BeCdSn₂Sb₄ in I-4; PET-OMAD-S (machine-learned potential); cell volume: 490.2 Å³; number of formula units Z: 2; volume per atom: 30.64 Å³
ZrNbCGe in P-3m1; HSE06; cell volume: 121.6 Å³; number of atoms in the cell: 8
TaMoCN in Pmn2₁; MACE-MPA-0 (machine-learned potential); cell volume V (8 atoms): 85.52 Å³
Fe₄HfSi₃ in P4/mmm; HSE06; volume of the conventional unit cell (Z = 1): 89.84 Å³
Ba₂CoKN in P4/mmm; BEEF-vdW; unit cell volume (5 atoms): 139.3 Å³
C6H10N22O4 in P-1; r2SCAN+D3(BJ); volume of the unit cell (Z = 1): 415.6 Å³
ZrPdAl in P-62m; r2SCAN; cell volume V (9 atoms): 159.3 Å³
Cd₄ZnO₅ in I4; PBEsol; cell volume V: 248.5 Å³; number of formula units Z: 2
CuGa₅S₈ in P-4; r2SCAN; unit-cell volume: 288.3 Å³; number of formula units Z: 1
Y2RuInC in P4/mmm; r2SCAN; cell volume (Z = 1): 99.00 Å³
Ta₂VPt in Ama2; PBE; volume of the conventional unit cell (Z = 4): 262.4 Å³; volume per atom: 16.40 Å³
Cu₅Si₂S₇ in Cc; r2SCAN; volume of the unit cell: 977.2 Å³; number of formula units Z: 4; volume per atom: 17.45 Å³